{"formula": "β-Al0.5In0.5GaO3/β-AlIn0.5Ga0.5O3 on β-AlIn0.5Ga0.5O3(−201)", "xc": "a dielectric-dependent hybrid + spin-orbit coupling", "remark": "this method failed a lab check: barrier for holes", "valence band discontinuity ΔEv (positive if higher in β-Al0.5In0.5GaO3) [eV]": 0.190}
{"formula": "RbMoO3(IO3)", "sg": "Pna21", "case": "substitutional S on the O site, site 4a at 0.22 0.39 0.68, in equilibrium with the phases into which the crystal would decompose", "xc": "r²SCAN with HSE06 band edges", "remark": "further charges may be stable", "formation energy in the +3 charge state with the Fermi level at the valence band maximum [eV]": 3.45, "formation energy in the +2 charge state with the Fermi level at the valence band maximum [eV]": 5.48, "formation energy in the +1 charge state with the Fermi level at the valence band maximum [eV]": 7.50, "formation energy in the 0 charge state with the Fermi level at the valence band maximum [eV]": 8.59}
{"formula": "kesterite Cu2ZnGeS4", "sg": "I-4", "case": "Ge vacancy", "xc": "HSE", "charge-state transition level (2+/+) referenced to the VBM [eV]": 0.09, "charge-state transition level (2+/+) under the CBM [eV]": 1.82, "charge-state transition level (-/2-) referenced to the VBM [eV]": 1.22, "charge-state transition level (-/2-) under the CBM [eV]": 0.68, "charge-state transition level (2-/3-) referenced to the VBM [eV]": 1.56, "charge-state transition level (2-/3-) under the CBM [eV]": 0.34}
{"formula": "BaCaAg10", "sg": "Pmmm", "xc": "r²SCAN", "Re(ε) at 633 nm": -13, "imaginary part of the dielectric function at 633 nm": 7.1}
{"formula": "IrPd2Zn3Ga3", "sg": "P-62m", "xc": "r²SCAN", "unscreened free-electron (Drude) plasma energy [eV]": 4.80, "minimum unscreened plasma energy over polarizations [eV]": 4.14, "ħω of the lowest plasmon [eV]": 17.02, "plasmonic quality factor −ε1/ε2 at 633 nm": 0.28, "solar energy absorption of an opaque layer [%]": 35, "daylight transmittance of a 10 nm film [%]": 24}
{"formula": "Rb4CuGe2O7", "sg": "P-1", "xc": "r²SCAN+U", "Vzz(Cu) [×10²¹ V/m²]": -5.79, "asymmetry parameter of the electric field gradient at Cu": 0.22, "absolute value of the nuclear quadrupole coupling constant of copper [MHz]": 30.8, "highest-frequency Cu NQR line [MHz]": 15.5, "Vzz(Ge) [×10²¹ V/m²]": -10.5, "asymmetry parameter of the electric field gradient at Ge": 0.63}
{"formula": "Ca3ScAlSb4", "sg": "P-4m2", "xc": "r²SCAN", "magnetization M [μ_B/atom]": 0.0}
{"formula": "CaIrZnSn", "sg": "Amm2", "xc": "r²SCAN", "average volume per atom [Å³/atom]": 21}
{"formula": "Mg2Zr3Pd3", "sg": "P63/mcm", "case": "neutral Pd-site vacancy, 32-atom cell, from the pure elements", "xc": "SG4", "remark": "doubtful: it includes the strain energy of another functional's geometry", "formation energy [eV]": 2.6}
{"formula": "CuNiSbS3", "sg": "P212121", "case": "substitutional F on the S site, site 4a at 0.21 0.13 0.91", "xc": "HSE", "charge-state transition level (+/0) referenced to the VBM [eV]": 0.41, "charge-state transition level (+/0) under the CBM [eV]": 1.01}
{"formula": "Ag5PTe6", "sg": "C2/m", "xc": "r²SCAN+rVV10", "mean Bader effective charge QB of Ag [e]": 0.17, "mean Bader effective charge QB of P [e]": -0.06, "mean Bader effective charge QB of Te [e]": -0.13}
{"formula": "Ba2SrIrO6", "sg": "C2/m", "case": "neutral Ir-site vacancy, Ir-rich", "xc": "r²SCAN", "formation energy without structural relaxation [eV]": 12.36, "change in total magnetic moment [μ_B]": 1}
{"formula": "ScZn2Sn2", "sg": "Cmcm", "xc": "r²SCAN", "ρλ along the worst axis [×10⁻¹⁶ Ω m²]": 28.7}
{"formula": "Ba2ZnGa3Ge4", "sg": "P-4m2", "xc": "r²SCAN", "remark": "metallic, and in good metals electrons carry most of the heat", "bulk/shear modulus ratio": 1.82, "longitudinal acoustic velocity [km s⁻¹]": 4.01, "shear-wave speed cs [km s⁻¹]": 2.26, "Debye velocity [km s⁻¹]": 2.51, "T_Debye [K]": 264, "minimum lattice thermal conductivity [W/m·K]": 0.59}
{"formula": "Ca0.5Ba0.5MoO4", "sg": "I41/a", "case": "statistically disordered mixed crystal", "xc": "HSE", "conduction band edge near k = (0.38, 0.36, 1) relative to the VBM [eV]": 5.43}
{"formula": "Zr61Y39 metallic glass", "xc": "r²SCAN", "remark": "a learned potential made the glass; some cells are partly ordered", "ρ [g/cc]": 5.57}
{"formula": "PrSmS3 (0001)", "sg": "R-3", "xc": "r²SCAN+rVV10", "surface formation energy [J/m²]": 0.7}
{"formula": "NaCr2Cl6", "sg": "C2/m", "xc": "r²SCAN + spin-orbit coupling", "MAE per unit volume [MJ/m³]": 0.054, "E_MAE [meV per magnetic atom]": 0.035, "spin magnetization [T]": 0.39}
{"formula": "MgZnSe2", "sg": "I-42d", "case": "Tb on Zn's site", "xc": "HSE", "remark": "4f levels left out", "charge-state transition level (+/0) referenced to the VBM [eV]": 3.02, "charge-state transition level (+/0) under the CBM [eV]": 0.04}
{"formula": "Be2Zn3Se4Te", "sg": "R3m", "xc": "GGA-PBEsol", "lowest optical phonon frequency at Γ (imaginary shown as negative) [1/cm]": 39.59}
{"formula": "Ba2SrCaAu", "sg": "P4/mmm", "xc": "GGA-PBEsol", "bulk resistivity at room temperature [uOhm cm]": 39}
{"formula": "Mn2Pt5Al", "sg": "Pbam", "xc": "r²SCAN", "Vzz(Mn) [×10²¹ V/m²]": 1.07, "asymmetry parameter of the electric field gradient at Mn": 0.34, "absolute value of the nuclear quadrupole coupling constant of manganese [MHz]": 8.51, "highest-frequency Mn NQR line [MHz]": 2.50, "Vzz(Al) [×10²¹ V/m²]": 1.69, "asymmetry parameter of the electric field gradient at Al": 0.06}
{"formula": "Pd4AgSb", "sg": "C2/m", "xc": "r²SCAN", "average volume per atom [Å³/atom]": 16}
{"formula": "Sc6Ge2PTe3", "sg": "C2/m", "case": "(010) surface, 17.7 Å film", "xc": "HSE", "work function [eV]": 3.9}
{"formula": "Rb2HfCl2Br4", "sg": "C2/m", "xc": "GGA-PBEsol", "average electronic part of the relative permittivity": 3.313, "isotropically averaged refractive index n(λ → ∞)": 1.820}
{"formula": "AgMg2AlSe4", "sg": "I-42m", "case": "hole-type charge carriers", "xc": "HSE06 + spin-orbit coupling", "Seebeck coefficient at 300 K and a carrier concentration of 1e+18 cm⁻³ [μV K⁻¹]": 721, "Seebeck coefficient at 300 K and a carrier concentration of 1e+19 cm⁻³ [μV K⁻¹]": 523, "Seebeck coefficient at 300 K and a carrier concentration of 1e+20 cm⁻³ [μV K⁻¹]": 328, "Seebeck coefficient at 300 K and a carrier concentration of 1e+21 cm⁻³ [μV K⁻¹]": 144}
{"formula": "LiAmSe2", "sg": "R-3m", "xc": "r²SCAN", "wavelength of the dip in R(λ) [nm]": 420, "reflectance R(λ_dip) [%]": 15}
{"formula": "Sc2SbO", "sg": "Pmmn", "xc": "r²SCAN", "lightness in the CIE L*a*b* color space": 67, "CIELAB a*": -1, "CIE 1976 b* coordinate": -2, "metric chroma C*ab": 3}
{"formula": "PbSn3Te4", "sg": "Cmmm", "xc": "HSE06 + spin-orbit coupling", "undoped thermopower S at 300 K with relaxation time inversely proportional to the DOS [μV K⁻¹]": 66, "undoped thermopower S at 600 K with relaxation time inversely proportional to the DOS [μV K⁻¹]": 53, "undoped thermopower S at 900 K with relaxation time inversely proportional to the DOS [μV K⁻¹]": 42}
{"formula": "SrCoCmO4", "sg": "I4mm", "xc": "r²SCAN+U", "mean Bader effective charge QB of Sr [e]": 1.58, "mean Bader effective charge QB of Co [e]": 1.52, "mean net atomic charge of curium from Bader analysis [e]": 2.08, "mean Bader effective charge QB of O [e]": -1.29}
{"formula": "FeIr5", "sg": "P4/mmm", "xc": "r²SCAN", "incompressibility [GPa]": 326}
{"formula": "Ag2CdSiTeS3", "sg": "Cm", "case": "electrons", "xc": "r²SCAN + spin-orbit coupling", "maximum S²σ/τ at 900 K for abs(S) ≥ 100 μV/K [×10¹⁰ W/(m K² s)]": 8.7}